Simulation summary

Compound & Symmetry & Theory & Remark & Result \\
\hline
monoclinic BaBiBS$_{4}$ & C2/m & r²SCAN & - & unit cell volume (Z = 4) 716.5 Å³ \\
tetragonal Cs$_{2}$PuO$_{4}$ & I4/mmm & r²SCAN & - & unit cell volume 285.3 Å³; number of atoms in the cell 14 \\
tetragonal La$_{2}$Au$_{4}$AgSn$_{3}$ & P$\bar{4}$m2 & PET-OMat-S (machine-learned potential) & - & unit cell volume 243.4 Å³; number of atoms in the cell 10 \\
GdLuAl2O6 & Pmn21 & r²SCAN & - & unit cell volume (20 atoms) 203.2 Å³ \\
tetragonal CsAgF$_{3}$ & I4/mmm & r²SCAN & - & unit cell volume (20 atoms) 352.2 Å³; volume per atom 17.61 Å³ \\
orthorhombic Rb$_{2}$Fe$_{3}$IrAs$_{4}$ & C222 & r²SCAN & doubtful & unit cell volume 450.7 Å³; number of atoms in the cell 20 \\
orthorhombic IrPdSi$_{2}$ & Pmn2$_{1}$ & GGA-PBEsol & - & unit cell volume 114.3 Å³; number of formula units Z 2 \\
tetragonal ScTiPtGa & P4mm & OFR2 & - & unit cell volume (Z = 1) 65.49 Å³ \\